First-principles data

Sr5Bi2OS [P4/mmm] | HSE | formation energy from the elements -1.7 eV per atom
LaNiSb [P63/mmc], (11-20) slab, 8.7 Å thin film | HSEsol (remark: doubtful: this k-mesh is coarse for a metal) | CBM depth below vacuum 3.6 eV
YbBr2 [Pbcn] | r²SCAN+rVV10 shifted to the HSE06 gap | absorption threshold for vertical transitions at α = 1 μm⁻¹ 3.44 eV | calculated absorption onset energy minus bandgap 0.25 eV | absorption threshold for vertical transitions at α = 10 μm⁻¹ 3.81 eV | coefficient of direct absorption for 589 nm light 0.00 per μm | ideal solar cell efficiency η (thickness L = 0.5 μm, direct absorption) 1.9 %
Ca2Ag3ZnAl4 [P-4m2] | r²SCAN | calcium 3d density of states at the Fermi energy per eV per calcium atom 0.43 | silver 4d density of states at the Fermi energy per eV per silver atom 0.065 | zinc 3d density of states at the Fermi energy per eV per zinc atom 0.014 | aluminum 3p density of states at the Fermi energy per eV per aluminum atom 0.57
C24H28Nd2O26 [P-1] | r²SCAN+rVV10 shifted to the HSE06 gap (remark: 4f levels left out) | absorption threshold for vertical transitions at α = 1 μm⁻¹ 2.91 eV | calculated absorption onset energy minus bandgap 0.01 eV | absorption threshold for vertical transitions at α = 10 μm⁻¹ 3.03 eV | coefficient of direct absorption for 589 nm light 0.00 per μm | ideal solar cell efficiency η (thickness L = 0.5 μm, direct absorption) 5.5 %
NaMgSb [P4/nmm], holes | HSE06+SOC | Seebeck coefficient (1e+18 cm⁻³ doping, 300 K) 419 μV K⁻¹ | Seebeck coefficient (1e+19 cm⁻³ doping, 300 K) 242 μV K⁻¹ | Seebeck coefficient (1e+20 cm⁻³ doping, 300 K) 143 μV K⁻¹ | Seebeck coefficient (1e+21 cm⁻³ doping, 300 K) 55 μV K⁻¹
Na2CaP2S6·8H2O [C2/c], self-trapped hole polaron | r²SCAN+rVV10 | energy gain upon self-trapping 0.50 eV | trap level above the valence band edge 1.45 eV | lattice deformation energy 0.95 eV
Zr2Ru3Sb2 [R3m] | r²SCAN | piezoelectric stress coefficient e_33 maximized over crystal orientation 0.36 C/m² | maximum longitudinal piezoelectric strain coefficient 2.2 pC/N | maximum shear piezoelectric coefficient d 4.3 pC/N | magnitude of the piezoelectric charge constant under hydrostatic pressure 0.4 pC/N | longitudinal piezoelectric g constant maximised over direction 5.4 mV m/N | maximum thickness-mode electromechanical coupling coefficient k_t² 0.1 %
half-Heusler ZrRuTe | r²SCAN | closest Ru–Te contact distance 2.72 Å | closest Zr–Ru contact distance 2.72 Å
CoSi [Pnma], (001) in-plane biaxial strain of -1.2% | GGA-PBEsol | calculated band gap 0.0 eV
Hf2S (10-10) on a SrGd2O4 (100) substrate | r²SCAN+rVV10 (remark: this method failed a lab check: work of separation) | interfacial work of separation 1.90 J/m²
Cs2CdGe [Cmcm] | r²SCAN | calculated band gap 0.4 eV
Zn5HgSe3Te3 [P3m1], shear strain of +6.75% between the [11-20] and [1-100] directions | Stillinger-Weber (force field) | elastic strain energy 10.60 meV/atom | shear stress σ_s 1.917 GPa
Li2VO2(PO4) [Pna21] | r²SCAN | hole effective mass along c 5.2 m_e | b-axis hole effective mass 9.5 m_e | a-axis hole mass m_h,a 16 m_e
AlSCl [R3m], -0.8% uniaxial deformation along [11-20] | PET-OMAD-S+D3(BJ) (machine-learned potential) | cell volume per atom 22 Å3/atom
LaC2AtO6 [C2/c] | r²SCAN shifted to the HSE06 gap+SOC | absorption threshold for vertical transitions at α = 1 μm⁻¹ 3.46 eV | calculated absorption onset energy minus bandgap 0.04 eV | absorption threshold for vertical transitions at α = 10 μm⁻¹ 5.17 eV | coefficient of direct absorption for 589 nm light 0.00 per μm | ideal solar cell efficiency η (thickness L = 0.5 μm, direct absorption) 1.4 %
BaB5C2N2H3 [Pc] | r²SCAN | cell volume per atom 10 Å3/atom
TlC6OF5 [P-1] | r²SCAN+rVV10 and r²SCAN | frequency of the most intense IR-active phonon 1507 1/cm | infrared intensity I_IR of the strongest IR-active phonon 681 km/mol | total IR intensity 3538 km/mol | ω_LO,max 1665 1/cm
Lu2Ge2O7 [P-1], Ge(Lu) center, Wyckoff position 2i (0.23, 0.45, 0.24) | r²SCAN with HSE06 band edges | full width at half maximum of the emission band at 300 K for hole capture at charge -1 0.68 eV
Sc5PdAl4 [P4/mmm], using the Sc5PdGa4 cell parameters | AM05 (remark: doubtful) | electronic DOS in a window of about ±0.2 eV centered on the Fermi energy 0.399 states/eV per atom
C5H5BBrF4N [C2/c] | r²SCAN+rVV10 shifted to the HSE06 gap | absorption threshold for vertical transitions at α = 1 μm⁻¹ 4.92 eV | calculated absorption onset energy minus bandgap 0.13 eV | absorption threshold for vertical transitions at α = 10 μm⁻¹ 5.03 eV | coefficient of direct absorption for 589 nm light 0.00 per μm | ideal solar cell efficiency η (thickness L = 0.5 μm, direct absorption) 0.0 %
Mn2Te3 [P63/mcm] | r²SCAN | formation energy from the elements -0.4 eV per atom
C15H17NO2 [P-1] | r²SCAN+rVV10 | cell volume per atom 9 Å3/atom
La2MgNi3Ga4 [P-4m2] | r²SCAN | interband part of Im ε(ω) at a photon energy of 3 eV 11 | interband part of Im ε(ω) at a photon energy of 5 eV 7.4
Hf2ZrRh3 [P-3m1] | r²SCAN | hyperbolic spectral bandwidth Δ(ħω) 0.00 eV | average interband ε₂ between 800 and 2500 nm 45
Sn3Zn3SeTe5 [P2/m], using the Pb3Zn3SeTe5 cell parameters | GGA-PBEsol | electronic DOS in a window of about ±0.4 eV centered on the Fermi energy 0.284 states/eV per atom
SrCa(CO3)2 [Pmc21], free carriers (electrons) | r²SCAN+SOC | Seebeck coefficient (1e+18 cm⁻³ doping, 300 K) -517 μV K⁻¹ | Seebeck coefficient (1e+19 cm⁻³ doping, 300 K) -320 μV K⁻¹ | Seebeck coefficient (1e+20 cm⁻³ doping, 300 K) -143 μV K⁻¹ | Seebeck coefficient (1e+21 cm⁻³ doping, 300 K) -58 μV K⁻¹
C16H15N3O2 [P-1] | r²SCAN+rVV10 | average Bader volume of C 9.2 Å³ | average Bader volume of H 6.2 Å³ | average Bader volume of O 16.6 Å³ | average Bader volume of N 13.0 Å³
LaAcBiN [P4/nmm] | r²SCAN+rVV10 | m_h* (ab plane) 3.7 m_e | hole effective mass along c 0.18 m_e
LaMg2InSn [Cmcm] | r²SCAN | N(E_F) 0.34 per eV per atom
Zr4Zn2N [Fd-3m] | r²SCAN | principal EFG component V_zz at the Zn site 3.59 ×10²¹ V/m² | η_Q(Zn) 0.00 | magnitude of the Zn quadrupole coupling constant 10.6 MHz | highest Zn NQR frequency 3.18 MHz | principal EFG component V_zz at the N site 0.19 ×10²¹ V/m² | η_Q(N) 0.00
CsLa2AgS4 [Cmcm] | r²SCAN+rVV10 | formation energy relative to the convex hull 0.0 meV/atom | cohesive energy E_c 5.02 eV per atom | density 4.78 g/cm3